Simulation summary

Pd2Au7 (space group P-31m) / DFT (PBEsol) / unit cell volume (Z = 1) 149.9 Å³